Calculated properties

Compound	Symmetry	System	Functional	Mean distance to the nearest neighbour [Å]	Mean distance from the Y site to its 6 nearest neighbours [Å]
rhombohedral NaYSe$_{2}$	R-3m	on the lattice of NaInSe2	PBEsol	2.848	2.815